First-principles data

Formula  Space group  Method  Field gradient Vzz (Pb) [×10²¹ V/m²]  Field gradient's asymmetry (Pb)  Field gradient Vzz (Cr) [×10²¹ V/m²]  Field gradient's asymmetry (Cr)  Quadrupole coupling size (Cr) [MHz]  Highest NQR line (Cr) [MHz]
PbCrPuO₆  #163  r2SCAN+U  -9.85  0.00  -0.49  0.00  1.79  0.897